r²SCAN+U predicts that monoclinic Cs₃CeAc₂O₆ (space group C2/m, monoclinic) has an electron mass (along b) of 0.49 m_e, an electron mass (at 4° from a) of 0.51 m_e and an electron mass (at 4° from the normal to the ab plane) of 0.68 m_e.
r²SCAN+rVV10 gives triclinic C₇H₁₃ClOPdS (space group P1̄, triclinic) an electron mass (at 8° from [1−11]) of 3.4 m_e, an electron mass (at 19° from a) of 8.4 m_e and an electron mass (at 10° from [1−1−1]) of 14 m_e.
r²SCAN+rVV10 gives orthorhombic Cs₂AuNbS₄ (space group Fddd, orthorhombic) an electron mass (along b) of 2.0 m_e, an electron mass (along c) of 2.0 m_e and an electron mass (along a) of 2.1 m_e.
r²SCAN+rVV10 gives orthorhombic Rb₃ClF₂ (space group Immm, orthorhombic) an electron mass (along a) of 0.46 m_e, an electron mass (along b) of 0.47 m_e and an electron mass (along c) of 0.56 m_e.
r²SCAN+rVV10 gives orthorhombic SCl₂ (space group P2₁2₁2₁, orthorhombic) an electron mass (along b) of 0.93 m_e, an electron mass (along a) of 4.5 m_e and an electron mass (along c) of 6.0 m_e.
r²SCAN+rVV10 predicts that orthorhombic FrAgCl₂ (space group Cmcm, orthorhombic) has an electron mass (along a) of 0.33 m_e, an electron mass (along b) of 0.34 m_e and an electron mass (along c) of 0.38 m_e.
r²SCAN+rVV10 gives AgHg2BSe4 (space group I-4) an electron mass (in the ab plane) of 0.031 m_e and an electron mass (along c) of 0.080 m_e.
DFT (r2SCAN) predicts that orthorhombic LaZn₃P₃ (space group Pnma, orthorhombic) has an electron mass (along c) of 0.28 m_e, an electron mass (along b) of 0.29 m_e and an electron mass (along a) of 0.63 m_e.
DFT (r2SCAN) predicts that Li4MgPoO6 (space group C2) has an electron mass (at 10° from [101]) of 0.62 m_e, an electron mass (along b) of 0.73 m_e and an electron mass (at 10° from [10−1]) of 1.1 m_e.
r²SCAN+rVV10 gives orthorhombic Ba₃AsN (space group Pnma, orthorhombic) an electron mass (along a) of 0.53 m_e, an electron mass (along b) of 0.62 m_e and an electron mass (along c) of 1.7 m_e.
DFT (r2SCAN) gives monoclinic Sr₂YBiO₆ (space group C2/m, monoclinic) an electron mass (along b) of 0.51 m_e, an electron mass (at 3° from the normal to the bc plane) of 0.55 m_e and an electron mass (at 3° from c) of 0.59 m_e.
r²SCAN+rVV10 gives rhombohedral CsK₂Au₃Bi₂ (space group R3̄m, rhombohedral) an electron mass (in the ab plane) of 0.16 m_e and an electron mass (along c) of 0.66 m_e.
DFT (r2SCAN) gives tetragonal Ba₂PtO₄ (space group I4₁/acd, tetragonal) an electron mass (in the ab plane) of 1.6 m_e and an electron mass (along c) of 9.4 m_e.
DFT (r2SCAN) gives Li4GaTaO6 (space group C2) an electron mass (at 11° from a) of 0.88 m_e, an electron mass (along b) of 1.0 m_e and an electron mass (at 11° from the normal to the ab plane) of 7.8 m_e.
DFT (r2SCAN) gives BaCu2GeSeS3 (space group P1) an electron mass (at 8° from [10−1]) of 0.37 m_e, an electron mass (at 8° from b) of 0.44 m_e and an electron mass (at 11° from [1−11]) of 0.66 m_e.
r²SCAN+rVV10 predicts that triclinic C₁₃H₁₀BrN₅O₈ (space group P1, triclinic) has an electron mass (along a) of 1.2 m_e and an electron mass (at 27° from the normal to the ac plane) of 41 m_e.
DFT (r2SCAN) predicts that triclinic MgCd₂(PO₄)₂ (space group P1̄, triclinic) has an electron mass (at 14° from c) of 0.40 m_e, an electron mass (at 24° from [11−1]) of 0.45 m_e and an electron mass (at 13° from the normal to the bc plane) of 0.49 m_e.
DFT (r2SCAN) gives triclinic K₂HgZn₂H₆ (space group P1̄, triclinic) an electron mass (at 5° from [011]) of 0.21 m_e, an electron mass (at 10° from the normal to the bc plane) of 1.0 m_e and an electron mass (at 9° from [01−1]) of 17 m_e.
r²SCAN+rVV10 predicts that orthorhombic CsK₂PtO₂ (space group Pnnm, orthorhombic) has an electron mass (along b) of 7.7 m_e, an electron mass (along c) of 9.6 m_e and an electron mass (along a) of 11 m_e.
r²SCAN+rVV10 gives monoclinic ordered Rb₀.₄Na₀.₆Br (space group C2/m, monoclinic) an electron mass (along b) of 0.36 m_e, an electron mass (along a) of 0.37 m_e and an electron mass (normal to the ab plane) of 0.38 m_e.
r²SCAN+rVV10 predicts that monoclinic Sc₂Br₂Cl (space group C2/m, monoclinic) has an electron mass (along b) of 1.4 m_e, an electron mass (at 2° from [10−1]) of 3.5 m_e and an electron mass (at 27° from the normal to the ab plane) of 4.0 m_e.
r²SCAN+rVV10 predicts that monoclinic C₁₃H₉ClF₅N (space group Pc, monoclinic) has an electron mass (at 5° from c) of 1.4 m_e, an electron mass (along b) of 1.4 m_e and an electron mass (at 5° from the normal to the bc plane) of 6.4 m_e.
DFT (r2SCAN) gives monoclinic Li₄TlSbO₆ (space group C2/m, monoclinic) an electron mass (at 2° from [101]) of 0.28 m_e, an electron mass (at 3° from [10−1]) of 0.40 m_e and an electron mass (along b) of 0.46 m_e.
r²SCAN+rVV10 gives rhombohedral Sr₄N₂AtBr (space group R3̄m, rhombohedral) an electron mass (in the ab plane) of 0.40 m_e and an electron mass (along c) of 0.39 m_e.